Simulation summary

According to r2SCAN+rVV10 with HSE06 band edges, Si$_2$N$_2$O(100) contacted by Pt(111) (remark: this method failed a lab check: a barrier's change between two metals on one substrate) has an electron barrier of 4.41 eV and a hole barrier of 2.24 eV. According to r2SCAN with HSE06 band edges, the TiAl/diamond(001) contact (remark: this method failed its lab check) has an electron barrier of 3.73 eV and a hole barrier of 1.56 eV. According to r2SCAN+rVV10 with HSE06 band edges, P42/mnm MoO2(100) on P42/nmc ZrO2(001), fit 2 (remark: this method failed a lab check: a barrier's change between two metals on one substrate) has an electron barrier of 1.77 eV and a hole barrier of 3.92 eV. According to r2SCAN+rVV10 with HSE06 band edges, trigonal GeO$_2$(10$\bar{1}$1) contacted by HfSi$_2$(010) (remark: this method failed a lab check: a barrier's change between two metals on one substrate) has an electron barrier of 0.43 eV and a hole barrier of 5.00 eV. At the r2SCAN with HSE06 band edges level, the Pb/Ge(001) contact shows an electron barrier of 0.67 eV and a hole barrier of -0.02 eV. As measured, Pb on Ge has a Schottky barrier for electrons of 0.38 eV (300 K, n-type). At the r2SCAN+rVV10 with HSE06 band edges level, the single-layer α-In$_2$Se$_3$ (tetrahedral In down)/Ag(110) interface (remark: this method failed a lab check: a barrier's change between two contacts, against spectra) shows an electron barrier of 0.099 eV and a hole barrier of 1.438 eV. According to r2SCAN+rVV10 with HSE06 band edges, hexagonal CdSe(11$\bar{2}$0) contacted by NiGe(101) (remark: this method failed a lab check: a barrier's change between two metals on one substrate) has an electron barrier of 0.15 eV and a hole barrier of 1.30 eV. According to r2SCAN+rVV10 with HSE06 band edges, Nb(110) on a Si-terminated La$_2$SiO$_5$(010) substrate has an electron barrier of 1.57 eV. According to r2SCAN+rVV10 with HSE06 band edges, hexagonal CdS(11$\bar{2}$0) contacted by CuAl$_2$(101), fit 3 (remark: this method failed a lab check: a barrier's change between two metals on one substrate) has an electron barrier of 0.164 eV and a hole barrier of 2.03 eV. At the r2SCAN+rVV10 with HSE06 band edges level, monoclinic Al$_2$O$_3$(100) contacted by NbB$_2$(10$\bar{1}$1) (remark: this method failed a lab check: a barrier's change between two metals on one substrate) shows an electron barrier of 2.39 eV and a hole barrier of 4.25 eV. According to r2SCAN+rVV10 with HSE06 band edges, RbHoSe$_2$(0001) contacted by Re(0001) (remark: this method failed a lab check: a barrier's change between two metals on one substrate; 4f levels left out) has an electron barrier of 2.51 eV and a hole barrier of 0.0519 eV. At the r2SCAN with HSE06 band edges level, the NbNi$_3$/AlSb(110) contact (remark: this method failed its lab check) shows an electron barrier of 1.43 eV and a hole barrier of 0.15 eV. At the r2SCAN+rVV10 with HSE06 band edges level, AlF$_3$(01$\bar{1}$2) contacted by Ni(100) (remark: this method failed a lab check: a barrier's change between two metals on one substrate) shows an electron barrier of 2.18 eV and a hole barrier of 8.57 eV. At the r2SCAN+rVV10 with HSE06 band edges level, Mg$_4$Nb$_2$O$_9$(0001) contacted by TiRu(111) (remark: this method failed a lab check: a barrier's change between two metals on one substrate) shows an electron barrier of 1.05 eV and a hole barrier of 4.19 eV. According to r2SCAN+rVV10 with HSE06 band edges, RbNdO$_2$(10$\bar{1}$4) contacted by LaCd(110) (remark: this method failed a lab check: a barrier's change between two metals on one substrate; 4f levels left out) has an electron barrier of 0.52 eV and a hole barrier of 4.27 eV. At the r2SCAN with HSE06 band edges level, the TiRe/O-terminated diamond(111) contact (remark: this method failed its lab check) shows an electron barrier of 3.73 eV and a hole barrier of 1.56 eV.